DFT results

r2SCAN+rVV10 gives amorphous Al₂₃.₆Ca₁₆.₁B₇.₆O₃₂.₇N₂₀.₁ (remark: a learned potential made the glass) a harmonic heat capacity at 100 K of 0.276 J/(g K), a harmonic heat capacity at 150 K of 0.443 J/(g K), a harmonic heat capacity at 200 K of 0.579 J/(g K), a harmonic heat capacity at 250 K of 0.687 J/(g K), a harmonic heat capacity at 300 K of 0.772 J/(g K) and a harmonic heat capacity at 400 K of 0.889 J/(g K). r2SCAN+rVV10 predicts that amorphous B₂₇.₂Ca₉.₂Si₇.₅O₃₈.₁N₁₇.₉ (remark: a learned potential made the glass) has a harmonic heat capacity at 100 K of 0.292 J/(g K), a harmonic heat capacity at 150 K of 0.449 J/(g K), a harmonic heat capacity at 200 K of 0.584 J/(g K), a harmonic heat capacity at 250 K of 0.700 J/(g K), a harmonic heat capacity at 300 K of 0.801 J/(g K) and a harmonic heat capacity at 400 K of 0.960 J/(g K). r2SCAN+rVV10 gives amorphous Sb37Ge24Se39 (remark: a learned potential made the glass) a harmonic heat capacity at 100 K of 0.198 J/(g K), a harmonic heat capacity at 150 K of 0.230 J/(g K), a harmonic heat capacity at 200 K of 0.245 J/(g K), a harmonic heat capacity at 250 K of 0.252 J/(g K), a harmonic heat capacity at 300 K of 0.257 J/(g K) and a harmonic heat capacity at 400 K of 0.261 J/(g K). r2SCAN+rVV10 predicts that amorphous Hf-Sr-Zr-O (cation ratio Hf:Sr:Zr = 70:19:11) (remark: a learned potential made the glass) has a harmonic heat capacity at 100 K of 0.135 J/(g K), a harmonic heat capacity at 150 K of 0.196 J/(g K), a harmonic heat capacity at 200 K of 0.242 J/(g K), a harmonic heat capacity at 250 K of 0.277 J/(g K), a harmonic heat capacity at 300 K of 0.301 J/(g K) and a harmonic heat capacity at 400 K of 0.333 J/(g K).